With r²SCAN shifted to the HSE06 gap, we obtain for PbLaO2Cl (#11) a threshold energy for direct absorption of 1 per micrometer of 4.40 eV, a calculated blueshift of the absorption onset from the bandgap of 0.16 eV, a threshold energy for direct absorption of 10 per micrometer of 5.00 eV, a direct optical absorption coefficient α at λ = 589 nm of 0.00 per μm and a limiting efficiency of a 0.5-micrometre-thick solar cell based on the direct absorption spectrum of 0.0 %. Calculations on Na2SnGe2O6(OH)2 (P-1) with r²SCAN shifted to the HSE06 gap yield a threshold energy for direct absorption of 1 per micrometer of 5.18 eV, a calculated blueshift of the absorption onset from the bandgap of 0.34 eV, a threshold energy for direct absorption of 10 per micrometer of 5.93 eV, a direct optical absorption coefficient α at λ = 589 nm of 0.00 per μm and a limiting efficiency of a 0.5-micrometre-thick solar cell based on the direct absorption spectrum of 0.0 %. With r²SCAN+rVV10 shifted to the HSE06 gap, we obtain for Rb4GeSe4 (P42/nmc) a threshold energy for direct absorption of 1 per micrometer of 3.16 eV, a calculated blueshift of the absorption onset from the bandgap of 0.32 eV, a threshold energy for direct absorption of 10 per micrometer of 3.55 eV, a direct optical absorption coefficient α at λ = 589 nm of 0.00 per μm and a limiting efficiency of a 0.5-micrometre-thick solar cell based on the direct absorption spectrum of 3.7 %. Calculations on Cs3PdH7 (#127) with r²SCAN shifted to the HSE06 gap yield a threshold energy for direct absorption of 1 per micrometer of 4.03 eV, a calculated blueshift of the absorption onset from the bandgap of 1.04 eV, a threshold energy for direct absorption of 10 per micrometer of 4.72 eV, a direct optical absorption coefficient α at λ = 589 nm of 0.00 per μm and a limiting efficiency of a 0.5-micrometre-thick solar cell based on the direct absorption spectrum of 0.8 %. Calculations on C28H26N4O8 (#2) with r²SCAN+rVV10 shifted to the HSE06 gap yield a threshold energy for direct absorption of 1 per micrometer of 4.26 eV, a calculated blueshift of the absorption onset from the bandgap of 0.05 eV, a threshold energy for direct absorption of 10 per micrometer of 4.77 eV, a direct optical absorption coefficient α at λ = 589 nm of 0.00 per μm and a limiting efficiency of a 0.5-micrometre-thick solar cell based on the direct absorption spectrum of 0.0 %. Calculations on Li3AlMo2O6(AsO4)2 (#2) with r²SCAN shifted to the HSE06 gap yield a threshold energy for direct absorption of 1 per micrometer of 4.62 eV, a calculated blueshift of the absorption onset from the bandgap of 0.12 eV, a threshold energy for direct absorption of 10 per micrometer of 4.77 eV, a direct optical absorption coefficient α at λ = 589 nm of 0.00 per μm and a limiting efficiency of a 0.5-micrometre-thick solar cell based on the direct absorption spectrum of 0.0 %. Calculations on calcium titanium oxide (CaTiO3) (#167) with r²SCAN shifted to the HSE06 gap yield a threshold energy for direct absorption of 1 per micrometer of 3.96 eV, a calculated blueshift of the absorption onset from the bandgap of 0.07 eV, a threshold energy for direct absorption of 10 per micrometer of 4.20 eV, a direct optical absorption coefficient α at λ = 589 nm of 0.00 per μm and a limiting efficiency of a 0.5-micrometre-thick solar cell based on the direct absorption spectrum of 0.1 %. With r²SCAN shifted to the HSE06 gap, we obtain for YIn(PO4)2 (#119) a threshold energy for direct absorption of 1 per micrometer of 5.99 eV, a calculated blueshift of the absorption onset from the bandgap of 0.70 eV, a threshold energy for direct absorption of 10 per micrometer of 6.68 eV, a direct optical absorption coefficient α at λ = 589 nm of 0.00 per μm and a limiting efficiency of a 0.5-micrometre-thick solar cell based on the direct absorption spectrum of 0.0 %. Calculations on NaLiZn3O4 (#8) with r²SCAN shifted to the HSE06 gap yield a threshold energy for direct absorption of 1 per micrometer of 3.15 eV, a calculated blueshift of the absorption onset from the bandgap of 0.02 eV, a threshold energy for direct absorption of 10 per micrometer of 3.83 eV, a direct optical absorption coefficient α at λ = 589 nm of 0.00 per μm and a limiting efficiency of a 0.5-micrometre-thick solar cell based on the direct absorption spectrum of 3.1 %. With r²SCAN shifted to the HSE06 gap, we obtain for Mg2(SeO3)F2 (#62) a threshold energy for direct absorption of 1 per micrometer of 6.88 eV, a calculated blueshift of the absorption onset from the bandgap of 0.07 eV, a threshold energy for direct absorption of 10 per micrometer of 7.05 eV, a direct optical absorption coefficient α at λ = 589 nm of 0.00 per μm and a limiting efficiency of a 0.5-micrometre-thick solar cell based on the direct absorption spectrum of 0.0 %. Calculations on FeF2 (C2/m) with r²SCAN+U shifted to the HSE06 gap yield a threshold energy for direct absorption of 1 per micrometer of 4.75 eV, a calculated blueshift of the absorption onset from the bandgap of 1.24 eV, a threshold energy for direct absorption of 10 per micrometer of 7.32 eV, a direct optical absorption coefficient α at λ = 589 nm of 0.00 per μm and a limiting efficiency of a 0.5-micrometre-thick solar cell based on the direct absorption spectrum of 0.0 %. With r²SCAN+U shifted to the HSE06 gap, we obtain for lithiophilite (LMP) a threshold energy for direct absorption of 1 per micrometer of 6.15 eV, a calculated blueshift of the absorption onset from the bandgap of 0.80 eV, a threshold energy for direct absorption of 10 per micrometer of 7.42 eV, a direct optical absorption coefficient α at λ = 589 nm of 0.00 per μm and a limiting efficiency of a 0.5-micrometre-thick solar cell based on the direct absorption spectrum of 0.0 %. With r²SCAN shifted to the HSE06 gap, we obtain for NaLa5S8 (I-4) a threshold energy for direct absorption of 1 per micrometer of 3.10 eV, a calculated blueshift of the absorption onset from the bandgap of 0.26 eV, a threshold energy for direct absorption of 10 per micrometer of 3.44 eV, a direct optical absorption coefficient α at λ = 589 nm of 0.00 per μm and a limiting efficiency of a 0.5-micrometre-thick solar cell based on the direct absorption spectrum of 4.2 %. With r²SCAN+rVV10 shifted to the HSE06 gap, we obtain for sodium yttrium bromide (Na3YBr6) (#14) a threshold energy for direct absorption of 1 per micrometer of 5.65 eV, a calculated blueshift of the absorption onset from the bandgap of 0.11 eV, a threshold energy for direct absorption of 10 per micrometer of 5.73 eV, a direct optical absorption coefficient α at λ = 589 nm of 0.00 per μm and a limiting efficiency of a 0.5-micrometre-thick solar cell based on the direct absorption spectrum of 0.0 %. Calculations on KAc2Cl7 (#166) with r²SCAN+rVV10 shifted to the HSE06 gap yield a threshold energy for direct absorption of 1 per micrometer of 6.42 eV, a calculated blueshift of the absorption onset from the bandgap of 0.05 eV, a threshold energy for direct absorption of 10 per micrometer of 6.68 eV, a direct optical absorption coefficient α at λ = 589 nm of 0.00 per μm and a limiting efficiency of a 0.5-micrometre-thick solar cell based on the direct absorption spectrum of 0.0 %. Calculations on LaYBr6 (#12) with r²SCAN+rVV10 shifted to the HSE06 gap yield a threshold energy for direct absorption of 1 per micrometer of 4.72 eV, a calculated blueshift of the absorption onset from the bandgap of 0.22 eV, a threshold energy for direct absorption of 10 per micrometer of 4.95 eV, a direct optical absorption coefficient α at λ = 589 nm of 0.00 per μm and a limiting efficiency of a 0.5-micrometre-thick solar cell based on the direct absorption spectrum of 0.0 %. With r²SCAN shifted to the HSE06 gap, we obtain for CsCrO3F (Cc) a threshold energy for direct absorption of 1 per micrometer of 4.46 eV, a calculated blueshift of the absorption onset from the bandgap of 0.02 eV, a threshold energy for direct absorption of 10 per micrometer of 4.57 eV, a direct optical absorption coefficient α at λ = 589 nm of 0.00 per μm and a limiting efficiency of a 0.5-micrometre-thick solar cell based on the direct absorption spectrum of 0.0 %. Calculations on KNiRhF6 (#74) with r²SCAN+U shifted to the HSE06 gap yield a threshold energy for direct absorption of 1 per micrometer of 3.90 eV, a calculated blueshift of the absorption onset from the bandgap of 0.23 eV, a threshold energy for direct absorption of 10 per micrometer of 4.29 eV, a direct optical absorption coefficient α at λ = 589 nm of 0.00 per μm and a limiting efficiency of a 0.5-micrometre-thick solar cell based on the direct absorption spectrum of 0.1 %. Calculations on CsBe2GaF8 (R-3m) with r²SCAN shifted to the HSE06 gap yield a threshold energy for direct absorption of 1 per micrometer of 8.56 eV, a calculated blueshift of the absorption onset from the bandgap of 0.18 eV, a threshold energy for direct absorption of 10 per micrometer of 9.82 eV, a direct optical absorption coefficient α at λ = 589 nm of 0.00 per μm and a limiting efficiency of a 0.5-micrometre-thick solar cell based on the direct absorption spectrum of 0.0 %. Calculations on Na2TbWO4(PO4) (#73) with r²SCAN shifted to the HSE06 gap (remark: 4f levels left out) yield a threshold energy for direct absorption of 1 per micrometer of 6.51 eV, a calculated blueshift of the absorption onset from the bandgap of 0.06 eV, a threshold energy for direct absorption of 10 per micrometer of 6.75 eV, a direct optical absorption coefficient α at λ = 589 nm of 0.00 per μm and a limiting efficiency of a 0.5-micrometre-thick solar cell based on the direct absorption spectrum of 0.0 %. Calculations on AgC2O2 (#14) with r²SCAN+rVV10 shifted to the HSE06 gap yield a threshold energy for direct absorption of 1 per micrometer of 3.28 eV, a calculated blueshift of the absorption onset from the bandgap of 0.50 eV, a threshold energy for direct absorption of 10 per micrometer of 3.91 eV, a direct optical absorption coefficient α at λ = 589 nm of 0.00 per μm and a limiting efficiency of a 0.5-micrometre-thick solar cell based on the direct absorption spectrum of 2.3 %. Calculations on C2H6N4S (#15) with r²SCAN+rVV10 shifted to the HSE06 gap yield a threshold energy for direct absorption of 1 per micrometer of 4.33 eV, a calculated blueshift of the absorption onset from the bandgap of 0.10 eV, a threshold energy for direct absorption of 10 per micrometer of 4.43 eV, a direct optical absorption coefficient α at λ = 589 nm of 0.00 per μm and a limiting efficiency of a 0.5-micrometre-thick solar cell based on the direct absorption spectrum of 0.0 %. Calculations on ordered PbZr0.6Ti0.4O3 (#35) with r²SCAN shifted to the HSE06 gap yield a threshold energy for direct absorption of 1 per micrometer of 4.21 eV, a calculated blueshift of the absorption onset from the bandgap of 0.84 eV, a threshold energy for direct absorption of 10 per micrometer of 4.55 eV, a direct optical absorption coefficient α at λ = 589 nm of 0.00 per μm and a limiting efficiency of a 0.5-micrometre-thick solar cell based on the direct absorption spectrum of 0.0 %. With r²SCAN shifted to the HSE06 gap, we obtain for double perovskite strontium gadolinium tantalate a threshold energy for direct absorption of 1 per micrometer of 5.47 eV, a calculated blueshift of the absorption onset from the bandgap of 0.18 eV, a threshold energy for direct absorption of 10 per micrometer of 5.93 eV, a direct optical absorption coefficient α at λ = 589 nm of 0.00 per μm and a limiting efficiency of a 0.5-micrometre-thick solar cell based on the direct absorption spectrum of 0.0 %.